First-principles data

With r2SCAN+U, we obtain for CuCrTaO$_6$ (P4$_2$nm, tetragonal) a hole effective mass m$_h$* in the (001) plane of 1.9 m0 and a hole effective mass along [001] of 6.2 m0.

With r2SCAN+rVV10, we obtain for C$_{14}$H$_9$Cl$_2$N (P$\bar{1}$, triclinic) a m$_h$* (11° from a) of 2.5 m0, a hole effective mass at 21° from the b axis of 3.5 m0 and a hole effective mass at 20 degrees from the direction perpendicular to the ab plane of 4.6 m0.

Calculations on strontium tin oxide (C2/c, monoclinic) with r2SCAN yield an effective mass of holes in a direction inclined at 2° to [101] of 4.7 m0, a hole effective mass along [010] of 9.2 m0 and a m* of holes at 22° from the c-axis of 21 m0.

Calculations on CaAg3F6 (Cmmm) with r2SCAN yield a hole effective mass along [010] of 12 m0, a m$_h$* (∥ a) of 13 m0 and a hole effective mass along [001] of 16 m0.